Simulation summary

tetragonal Co2 I5 Mg2 Ti9 [P-4m2, #115] by r2SCAN (remark: the magnetic order is undecided) -> magnetization M 0.1 μB per atom